r2SCAN run on CuNiScZr (space group Amm2) finished: states at the Fermi level per eV per atom of its element (Sc 3d) = 0.81, states at the Fermi level per eV per atom of its element (Zr 4d) = 1.10, states at the Fermi level per eV per atom of its element (Ni 3d) = 0.26, states at the Fermi level per eV per atom of its element (Cu 3d) = 0.066
r2SCAN run on La6PdAg2 (space group Amm2) finished: states at the Fermi level per eV per atom of its element (La 5d) = 1.07, states at the Fermi level per eV per atom of its element (La 4f) = 0.10, states at the Fermi level per eV per atom of its element (Pd 4d) = 0.097, states at the Fermi level per eV per atom of its element (Ag 4d) = 0.050
r2SCAN run on Ga4InNi (space group P21/m) finished: states at the Fermi level per eV per atom of its element (Ni 3d) = 0.32, states at the Fermi level per eV per atom of its element (In 5s) = 0.11, states at the Fermi level per eV per atom of its element (In 5p) = 0.21, states at the Fermi level per eV per atom of its element (Ga 4s) = 0.081, states at the Fermi level per eV per atom of its element (Ga 4p) = 0.21
r2SCAN run on AuCd4La2Rh (space group Amm2) finished: states at the Fermi level per eV per atom of its element (La 5d) = 0.75, states at the Fermi level per eV per atom of its element (La 4f) = 0.088, states at the Fermi level per eV per atom of its element (Rh 4d) = 0.33, states at the Fermi level per eV per atom of its element (Au 5d) = 0.041, states at the Fermi level per eV per atom of its element (Cd 4d) = 0.007
r2SCAN run on dicalcium stannide (space group P63/mmc) finished: states at the Fermi level per eV per atom of its element (Ca 3d) = 0.088, states at the Fermi level per eV per atom of its element (Sn 5s) = 0.001, states at the Fermi level per eV per atom of its element (Sn 5p) = 0.047
r2SCAN+rVV10 run on Ba2LaIn2Sb4 (space group C2/m) finished: states at the Fermi level per eV per atom of its element (Sb 5p) = 0.16
r2SCAN run on GaRhV2 (space group I4/mmm) finished: states at the Fermi level per eV per atom of its element (V 3d) = 0.46, states at the Fermi level per eV per atom of its element (Rh 4d) = 0.43, states at the Fermi level per eV per atom of its element (Ga 4s) = 0.007, states at the Fermi level per eV per atom of its element (Ga 4p) = 0.088
r2SCAN run on Y2Ni2Sb (space group P4/mbm) finished: states at the Fermi level per eV per atom of its element (Y 4d) = 0.68, states at the Fermi level per eV per atom of its element (Ni 3d) = 0.44, states at the Fermi level per eV per atom of its element (Sb 5s) = 0.014, states at the Fermi level per eV per atom of its element (Sb 5p) = 0.24
r2SCAN run on Cu2PdGeS4 (space group I-42m) finished: states at the Fermi level per eV per atom of its element (Cu 3d) = 0.38, states at the Fermi level per eV per atom of its element (Pd 4d) = 1.21, states at the Fermi level per eV per atom of its element (Ge 4s) = 0.019, states at the Fermi level per eV per atom of its element (Ge 4p) = 0.047, states at the Fermi level per eV per atom of its element (S 3p) = 0.51
r2SCAN run on BCRu6Sc2 (space group Fm-3m) finished: states at the Fermi level per eV per atom of its element (Sc 3d) = 0.67, states at the Fermi level per eV per atom of its element (Ru 4d) = 1.03, states at the Fermi level per eV per atom of its element (B 2p) = 0.20, states at the Fermi level per eV per atom of its element (C 2p) = 0.14
r2SCAN+rVV10 run on BaSrCu2 (space group P-6m2) finished: states at the Fermi level per eV per atom of its element (Ba 5d) = 0.91, states at the Fermi level per eV per atom of its element (Sr 4d) = 0.48, states at the Fermi level per eV per atom of its element (Cu 3d) = 0.051
r2SCAN run on NbTeTi2 (space group P4/mmm) finished: states at the Fermi level per eV per atom of its element (Ti 3d) = 0.82, states at the Fermi level per eV per atom of its element (Nb 4d) = 0.57, states at the Fermi level per eV per atom of its element (Te 5s) = 0.020, states at the Fermi level per eV per atom of its element (Te 5p) = 0.085
r2SCAN run on BaPt5 (space group P6/mmm) finished: states at the Fermi level per eV per atom of its element (Ba 5d) = 0.081, states at the Fermi level per eV per atom of its element (Pt 5d) = 0.51
r2SCAN run on BiLa12Si6 (space group Im-3) finished: states at the Fermi level per eV per atom of its element (La 5d) = 1.08, states at the Fermi level per eV per atom of its element (La 4f) = 0.092, states at the Fermi level per eV per atom of its element (Si 3p) = 0.14, states at the Fermi level per eV per atom of its element (Bi 6s) = 0.016, states at the Fermi level per eV per atom of its element (Bi 6p) = 0.043
r2SCAN run on In3MgPd (space group P21/c) finished: states at the Fermi level per eV per atom of its element (Pd 4d) = 0.19, states at the Fermi level per eV per atom of its element (In 5s) = 0.11, states at the Fermi level per eV per atom of its element (In 5p) = 0.41
r2SCAN run on B2Fe2Sc (space group I4/mmm) finished: states at the Fermi level per eV per atom of its element (Sc 3d) = 0.37, states at the Fermi level per eV per atom of its element (Fe 3d) = 0.41, states at the Fermi level per eV per atom of its element (B 2p) = 0.23